Simulation summary

rhombohedral CrMoO₃ in R3c was studied in r2SCAN+U, where its volume of the conventional unit cell (hexagonal axes, Z = 6) equals 325.5 Å³ and its volume per atom equals 10.85 Å³.
tetragonal CrCu₂Pd in P4/mmm was studied in r2SCAN+rVV10, where its cell volume V (Z = 1) equals 52.33 Å³.